compound	symmetry	case	method	remark	result
pyrochlore Lu2V2O7	Fd-3m	-	r²SCAN+U	-	other spins edge below the valence band top 1.12 eV; other spins edge above the conduction band bottom 1.00 eV
anorthite (CaAl2Si2O8)	P-1	Li on Ca's site, site 2i at 0.19 0.08 0.08	HSE06	further charges may be stable	transition level above valence band (0/-1) 0.77 eV; transition level below conduction band (0/-1) 5.95 eV